DFT results

Calculations on Na₂LaScSeS₃ (space group No. 6) (under biaxial strain of +2% in the (010) plane) with r²SCAN+rVV10 yield a calculated Eg of 2.2 eV. With r²SCAN, we obtain for RhCuGa₆ (space group No. 65) a number of electrons in occupied 4p states per Ga atom of 2.0 and a centroid of the occupied Ga 4p PDOS (EF = 0) of -3.76 eV. With HSE06, we obtain for V3HfSSe7 (space group Cm) a magnetic moment per atom of 0.3 Bohr magnetons per atom. Calculations on a MgO(100)/InI(010) stack with r²SCAN+rVV10 yield a work of separation W_sep of 0.371 J m⁻², a closest atomic contact across the interface of 3.09 Å and a potential step due to the interface dipole of -0.0578 eV.